{"compound": "body-centered cubic Sr", "measured": "Sr (Fm-3m): Grüneisen parameter = 0.9, heat capacity = 26.4 J/(mol K) (298 K); Sr (alpha, Fm-3m): standard entropy = 55.694 J/(mol K) (single crystal, 298.15 K); Sr (fcc, Fm-3m): linear thermal expansion coefficient = 22.5 10⁻⁶/K (293 K)", "method": "PET-OMAD-S (machine-learned potential)", "orientation-averaged linear thermal expansion coefficient α_L(300 K) [ppm/K]": 31.81, "thermodynamic Grüneisen parameter γ_th at 300 K": 1.381, "C_P(T = 300 K) [J/(mol K)]": 25.64, "298.15 K entropy [J/(mol K)]": 52.87}
{"compound": "NbS", "space_group": "I41md", "method": "r2SCAN meta-GGA", "energy above hull (E_hull) [meV atom⁻¹]": 71, "atomisation energy per atom [eV per atom]": 5.77, "electronic density of states at the Fermi level N(E_F) [per eV per atom]": 0.52, "unrenormalised electronic heat capacity coefficient [mJ/(mol K²)]": 2.48, "mass density [g/cm³]": 6.64}